DFT results

NdTiNbO6 (P212121) by r2SCAN meta-GGA => cell volume V 443.2 Å³, number of atoms in the cell 36, volume per atom 12.31 Å³
Li-Ce-Bi compound Li3CeBi2 (P-3m1) by HISS => conventional cell volume (Z = 1) 143.9 Å³
bismuth oxide (Bi4O7) (P-1) by r2SCAN+rVV10 => conventional cell volume 337.7 Å³, number of atoms in the cell 22
Nb-Mo compound NbMo (Cmmm) by DFT (PBE) => cell volume V 67.29 Å³, number of formula units Z 2
copper uranium tin sulfide (CuUSn2S5) (Cmc21) by r2SCAN+rVV10 => conventional cell volume 841.3 Å³, number of atoms in the cell 36
AuNi2In2 (I4mm) by PET-OMat-S (machine-learned potential) => cell volume V (Z = 2) 173.3 Å³
yttrium bismuth oxide (YBiO3) (R-3) by HSE06 hybrid DFT => volume of the unit cell (hexagonal axes, 30 atoms) 464.6 Å³
cesium osmium fluoride (CsOsF6) (R-3m) by B1WC => unit cell volume (hexagonal axes) 456.6 Å³, number of formula units Z 3
lead zirconium oxide (PbZrO3) (Imma) by PET-MAD-S 1.6+D3(BJ) (machine-learned potential) => unit cell volume 280.4 Å³, number of formula units Z 4
Li-Ga compound Li2Ga (Cmcm) by r2SCAN meta-GGA => unit cell volume (Z = 4) 183.1 Å³
Ag-Cu-Al compound AgCuAl3 (I4mm) by mBEEF => conventional cell volume (Z = 2) 149.9 Å³
MgCu2-type Al2Gd by rVV10 => unit-cell volume 493.2 Å³, number of atoms in the cell 24
Y-Pt-Cu-Ga compound YPt4CuGa2 (P4/mmm) by DFT (PBEsol) => volume of the conventional unit cell 123.7 Å³, number of formula units Z 1, volume per atom 15.46 Å³
PtNiSi (F-43m) by DFT-LDA => unit cell volume (Z = 4) 160.7 Å³, volume per atom 13.39 Å³
tungsten molybdenum telluride (WMoTe4) (P-6m2) by rVV10 => unit-cell volume 159.6 Å³, number of atoms in the cell 6
Pd3PtGe2 (C2/c) by r2SCAN meta-GGA => conventional cell volume (Z = 4) 376.7 Å³
calcium strontium fluoride (CaSrF2) (C2/m) by DFT (PBEsol) => conventional cell volume 174.2 Å³, number of formula units Z 2, volume per atom 21.78 Å³
HgCd3S3Se (Pm) by r2SCAN+D4 => volume of the conventional unit cell 208.6 Å³, number of formula units Z 1, volume per atom 26.08 Å³
Ti-V-Rh compound Ti2V3Rh (R-3m) by r2SCAN meta-GGA => conventional cell volume (hexagonal axes, Z = 3) 266.0 Å³
MoCuO4-III by r2SCAN meta-GGA => volume of the unit cell 133.4 Å³, number of atoms in the cell 12
As2Se3 (C2/m) by r2SCAN+D3(BJ) => cell volume V 479.7 Å³, number of atoms in the cell 20
Au-Ag-Cd-Pb compound AuAgCd2Pb2 (F222) by SevenNet-l3i5 (machine-learned potential) (remark: doubtful: it relaxed to a cell whose proportions differ from the given one's by over 8%) => volume of the conventional unit cell (24 atoms) 599.2 Å³, volume per atom 24.97 Å³
InGa3Al4 (Pm) by DFT (PBEsol) => cell volume V (8 atoms) 143.9 Å³
silver magnesium fluoride (AgMgF3) (R-3c) by HSE06 hybrid DFT => volume of the unit cell (hexagonal axes, Z = 6) 366.3 Å³